Calculated properties

r2SCAN+rVV10 predicts that single-layer SnS₂/Ag(111) has a work of separation without relaxation of 0.902 J m-2, an interfacial separation d_int of 2.394 Å, a work function Φ of the contact of 4.505 eV and a vacuum level shift on adding the 2D layer of 0.564 eV.
r2SCAN+rVV10 gives single-layer ZrS₃/TaC(100) a work of separation without relaxation of 0.791 J m-2, an interfacial separation d_int of 2.952 Å, a work function Φ of the contact of 3.668 eV and a vacuum level shift on adding the 2D layer of 1.001 eV.
r2SCAN+rVV10 gives single-layer HfSe₂/Al(110) a work of separation without relaxation of 0.638 J m-2, an interfacial separation d_int of 2.579 Å and a work function Φ of the contact of 4.089 eV.
r2SCAN+rVV10 gives monolayer α-In2Se3 (octahedral In down) on Cr(100) (remark: the sheet didn't stay whole) a work of separation without relaxation of 6.128 J m-2, an interfacial separation d_int of 1.506 Å, a work function Φ of the contact of 4.171 eV and a vacuum level shift on adding the 2D layer of 0.259 eV.
r2SCAN+rVV10 gives single-layer arsenene/AuAl₂(111) a work of separation without relaxation of 0.727 J m-2, an interfacial separation d_int of 2.53 Å, a work function Φ of the contact of 4.49 eV and a vacuum level shift on adding the 2D layer of -0.222 eV.
r2SCAN+rVV10 gives single-layer MoS₂/Au(100) a work of separation without relaxation of 0.723 J m-2, an interfacial separation d_int of 2.68 Å, a work function Φ of the contact of 5.20 eV and a vacuum level shift on adding the 2D layer of -0.306 eV.
r2SCAN+rVV10 gives single-layer arsenene/TaSe₂ a work of separation without relaxation of 0.280 J m-2, an interfacial separation d_int of 3.323 Å, a work function Φ of the contact of 5.624 eV and a vacuum level shift on adding the 2D layer of -0.371 eV.
r2SCAN+rVV10 gives monolayer PtTe2 on Ru(10-10) (remark: the sheet didn't stay whole) a work of separation without relaxation of 2.64 J m-2, an interfacial separation d_int of 1.94 Å, a work function Φ of the contact of 4.83 eV and a vacuum level shift on adding the 2D layer of -0.117 eV.
r2SCAN+rVV10 predicts that single-layer MoSi₂N₄/Nb(110) has a work of separation without relaxation of 0.483 J m-2, an interfacial separation d_int of 3.03 Å, a work function Φ of the contact of 4.66 eV and a vacuum level shift on adding the 2D layer of -1.07 eV.
r2SCAN+rVV10 gives single-layer PtTe₂/Tl(0001) a work of separation without relaxation of 0.579 J m-2, an interfacial separation d_int of 3.02 Å, a work function Φ of the contact of 3.63 eV and a vacuum level shift on adding the 2D layer of 0.773 eV.
r2SCAN+rVV10 predicts that monolayer HfSe2 on TaS2 has a work of separation without relaxation of 0.267 J m-2, an interfacial separation d_int of 3.328 Å, a work function Φ of the contact of 6.121 eV and a vacuum level shift on adding the 2D layer of -0.245 eV.
r2SCAN+rVV10 predicts that single-layer TiS₃/TaC(100) (remark: the sheet didn't stay whole) has a work of separation without relaxation of 1.03 J m-2, an interfacial separation d_int of 2.89 Å, a work function Φ of the contact of 3.67 eV and a vacuum level shift on adding the 2D layer of 1.16 eV.
r2SCAN+rVV10 gives monolayer MoSSe (S side down) on TiTe2 a work of separation without relaxation of 0.277 J m-2, an interfacial separation d_int of 3.511 Å, a work function Φ of the contact of 5.027 eV and a vacuum level shift on adding the 2D layer of -0.700 eV.
r2SCAN+rVV10 predicts that monolayer InSe on Mg(10-10) has a work of separation without relaxation of 0.416 J m-2, an interfacial separation d_int of 2.61 Å and a work function Φ of the contact of 3.78 eV.
r2SCAN+rVV10 predicts that single-layer GeS/Ti(101̄0) (remark: the sheet didn't stay whole) has a work of separation without relaxation of 3.868 J m-2, an interfacial separation d_int of 1.368 Å, a work function Φ of the contact of 3.940 eV and a vacuum level shift on adding the 2D layer of 0.400 eV.
r2SCAN+rVV10 gives single-layer TiS₃/ZrN(100) (remark: the sheet didn't stay whole) a work of separation without relaxation of 3.46 J m-2, an interfacial separation d_int of 2.56 Å, a work function Φ of the contact of 2.16 eV and a vacuum level shift on adding the 2D layer of 2.80 eV.
r2SCAN+rVV10 predicts that single-layer GeSe/Co(0001) (remark: the sheet didn't stay whole) has a work of separation without relaxation of 2.66 J m-2, an interfacial separation d_int of 2.05 Å, a work function Φ of the contact of 5.03 eV and a vacuum level shift on adding the 2D layer of -0.484 eV.
r2SCAN+rVV10 gives single-layer WSe₂/AuIn₂(111) a work of separation without relaxation of 0.394 J m-2, an interfacial separation d_int of 3.00 Å, a work function Φ of the contact of 4.21 eV and a vacuum level shift on adding the 2D layer of 0.0557 eV.
r2SCAN+rVV10 gives single-layer SnS₂/ZrTe₂ a work of separation without relaxation of 0.220 J m-2, an interfacial separation d_int of 3.518 Å, a work function Φ of the contact of 5.032 eV and a vacuum level shift on adding the 2D layer of 0.190 eV.
r2SCAN+rVV10 predicts that single-layer WSSe (S side down)/AuAl₂(111) has a work of separation without relaxation of 0.583 J m-2, an interfacial separation d_int of 2.525 Å, a work function Φ of the contact of 4.437 eV and a vacuum level shift on adding the 2D layer of -0.611 eV.
r2SCAN+rVV10 gives single-layer PdSe₂/Ca₂N (remark: the sheet didn't stay whole) a work of separation without relaxation of 2.57 J m-2, an interfacial separation d_int of 2.46 Å, a work function Φ of the contact of 3.59 eV and a vacuum level shift on adding the 2D layer of 1.26 eV.
r2SCAN+rVV10 predicts that monolayer SnSe2 on TaSe2 has a work of separation without relaxation of 0.258 J m-2, an interfacial separation d_int of 3.398 Å, a work function Φ of the contact of 5.604 eV and a vacuum level shift on adding the 2D layer of -0.045 eV.
r2SCAN+rVV10 gives monolayer WS2 on Nb(100) (remark: the sheet didn't stay whole) a work of separation without relaxation of 2.39 J m-2, an interfacial separation d_int of 2.18 Å, a work function Φ of the contact of 3.65 eV and a vacuum level shift on adding the 2D layer of 0.853 eV.
r2SCAN+rVV10 gives monolayer ZrNCl on Tl(0001) a work of separation without relaxation of 0.374 J m-2, an interfacial separation d_int of 3.09 Å and a work function Φ of the contact of 3.663 eV.
r2SCAN+rVV10 predicts that single-layer MoSSe (S side down)/WSi₂(110) has a work of separation without relaxation of 1.016 J m-2, an interfacial separation d_int of 2.623 Å, a work function Φ of the contact of 4.298 eV and a vacuum level shift on adding the 2D layer of -0.195 eV.
r2SCAN+rVV10 gives single-layer ZrSe₂/Ta₂Se a work of separation without relaxation of 0.417 J m-2, an interfacial separation d_int of 3.082 Å, a work function Φ of the contact of 3.786 eV and a vacuum level shift on adding the 2D layer of 1.333 eV.
r2SCAN+rVV10 predicts that single-layer SnS₂/PtTe has a work of separation without relaxation of 0.271 J m-2, an interfacial separation d_int of 3.40 Å, a work function Φ of the contact of 4.79 eV and a vacuum level shift on adding the 2D layer of 0.409 eV.
r2SCAN+rVV10 predicts that single-layer SnO/MoSi₂(110) (remark: the sheet didn't stay whole) has a work of separation without relaxation of 1.523 J m-2, an interfacial separation d_int of 2.659 Å, a work function Φ of the contact of 4.159 eV and a vacuum level shift on adding the 2D layer of -0.400 eV.
r2SCAN+rVV10 predicts that single-layer PdSe₂/Ti(101̄0) (remark: the sheet didn't stay whole) has a work of separation without relaxation of 6.227 J m-2, an interfacial separation d_int of 1.168 Å, a work function Φ of the contact of 4.060 eV and a vacuum level shift on adding the 2D layer of 1.174 eV.
r2SCAN+rVV10 predicts that single-layer SnS/Cu(111) has a work of separation without relaxation of 1.03 J m-2, an interfacial separation d_int of 2.51 Å, a work function Φ of the contact of 4.99 eV and a vacuum level shift on adding the 2D layer of -0.868 eV.
r2SCAN+rVV10 predicts that monolayer MoTe2 on ZrN(100) has a work of separation without relaxation of 1.14 J m-2, an interfacial separation d_int of 3.14 Å, a work function Φ of the contact of 2.20 eV and a vacuum level shift on adding the 2D layer of 1.94 eV.
r2SCAN+rVV10 gives single-layer GeSe/TaS₂ a work of separation without relaxation of 0.410 J m-2, an interfacial separation d_int of 3.094 Å, a work function Φ of the contact of 6.071 eV and a vacuum level shift on adding the 2D layer of -0.875 eV.